Simulation summary

According to r2SCAN, orthorhombic carborundum (space group Pbca) has a total magnetic moment per formula unit of 0.00 μB.